| compound | space group | case | theory | remark | surface ionisation energy [eV] |
|---|---|---|---|---|---|
| Tb3WO6(BO3) | No. 173 | (10-10) surface, O termination above O and O, from the bulk band edges | HSE | 4f levels left out | 8.8 |
| Ba2GeTe2Se2(10-1) surface | No. 11 | - | r²SCAN+rVV10 | - | 4.3 |
| alpha′-Ga2S3(010) surface | No. 9 | Ga termination above GaS3, from the bulk band edges | r²SCAN | - | 6.2 |
| Sr3CuRhO6(001) surface | No. 15 | O termination above SrCu, from the bulk band edges | HSE | - | 4.6 |
| In6P5As(100) surface | No. 5 | 12.5 Å thick film | LDA | - | 5.3 |
| Ba2La2NiTe2O12(0001) surface | No. 148 | Ba termination above 3 O, from the bulk band edges | r²SCAN+U | - | 4.8 |
| RbBi2Br7(100) surface | No. 2 | 14.7 Å thick film | HSE | - | 7.2 |
| CuSnIrS4 | Imma | (100) surface, ending in S over CuIrS2, from the bulk band edges | r²SCAN | - | 6.1 |
| RbAcS2(10-14) surface | No. 166 | - | r²SCAN+rVV10 | - | 4.7 |
| La5O2NS4(010) surface | No. 12 | La5O2NS4 termination above La5O2NS4, from the bulk band edges | r²SCAN | - | 4.0 |
| Ba2CoGe2O7 | P-421m | (110) surface, ending in GeO over 2 O, from the bulk band edges | HSE | - | 6.2 |
| Sr9Lu3ScGa2O18(11-20) surface | No. 165 | - | r²SCAN | - | 3.4 |
| MgHg2Cd2Te5(100) surface | No. 119 | MgHg2Cd2Te5 termination above MgHg2Cd2Te5, from the bulk band edges | r²SCAN+rVV10 | - | 5.3 |
| Ba2GaNbO6(11-20) surface | No. 164 | - | r²SCAN | - | 6.2 |
| BaIrAlO6 | P312 | (11-20) surface, 10.1 Å film | r²SCAN | - | 5.8 |
| In2GeSe4 | C2/m | (100) surface, ending in half a plane of Ge over Se, from the bulk band edges | HSE | - | 5.0 |